Calculated properties

tetragonal SrHI in P4/nmm, no. 129 was studied in r2SCAN+rVV10 shifted to the HSE06 gap, where its ordinary index no at 589 nm (E ⊥ c) equals 2.08 and its refractive index nc at 589 nm equals 2.09. Within r2SCAN shifted to the HSE06 gap, hexagonal Ca2Y3Si3O13 in P6_3/m, no. 176 is found to have an ordinary index no at 589 nm (E ⊥ c) of 1.90 and a refractive index nc at 589 nm of 1.80. monoclinic Tl2Hg3S4 in C2/c, no. 15 was studied in r2SCAN+rVV10 shifted to the HSE06 gap, where its n(589 nm) at 16° from the a axis equals 3.13, its n(589 nm) at 41° from c equals 3.25 and its refractive index along the b axis at 589 nm equals 3.38. Within r2SCAN+rVV10 shifted to the HSE06 gap, trigonal W(PO4)2 in P-3m1, no. 164 is found to have an ordinary index no at 589 nm (E ⊥ c) of 2.19 and a refractive index nc at 589 nm of 2.15. monoclinic C6H12CaCoO12 in C2/c, no. 15 was studied in r2SCAN+U+rVV10 shifted to the HSE06 gap, where its n(589 nm) at 3° from the a axis equals 1.53, its refractive index along the b axis at 589 nm equals 1.65 and its refractive index approximately perpendicular to (001) at a wavelength of 589 nm equals 1.71. Within r2SCAN+rVV10 shifted to the HSE06 gap, PdC4N2H6Br2 in P21/c is found to have a n(589 nm) at 24° from the a axis of 1.77, a refractive index along the b axis at 589 nm of 1.88 and a n(589 nm) at 24° from c of 1.94. monoclinic C16H12CoN2O4 in Cc, no. 9 was studied in r2SCAN+rVV10 shifted to the HSE06 gap, where its n(589 nm) at 11° from the a axis equals 1.68, its refractive index along the b axis at 589 nm equals 1.82 and its n(589 nm) at 28° from c equals 2.05. monoclinic CsTlGeOS2 in C2/m, no. 12 was studied in r2SCAN+rVV10 shifted to the HSE06 gap, where its refractive index along the b axis at 589 nm equals 2.14, its refractive index approximately perpendicular to (001) at a wavelength of 589 nm equals 2.21 and its n(589 nm) at 4° from the a axis equals 2.31.